{"formula": "Bi₂Cs", "sg": "P6₃/mmc", "xc": "PBE", "magnetic moment [μB per atom]": 0.00}
{"formula": "Cu2O", "sg": "Pn-3m", "xc": "r2SCAN+rVV10", "magnetic moment [μB per atom]": 0.00}
{"formula": "Pd₂LiB", "sg": "R-3m", "xc": "r²SCAN", "magnetic moment [μB per atom]": 0.00}
{"formula": "Li5BO4", "sg": "Pmmn", "xc": "r²SCAN", "magnetic moment [μB per atom]": 0.00}
{"formula": "MgLiNaSi", "sg": "F-43m", "xc": "r²SCAN", "magnetic moment [μB per atom]": 0.00}
{"formula": "NOBF₄", "sg": "Cm", "xc": "optB86b-vdW", "magnetic moment [μB per atom]": 0.00}
{"formula": "CuPd₂CaH", "sg": "P4/mmm", "xc": "PBE", "magnetic moment [μB per atom]": 0.00}
{"formula": "CoLuSi₃", "sg": "I4mm", "xc": "r²SCAN", "magnetic moment [μB per atom]": 0.00}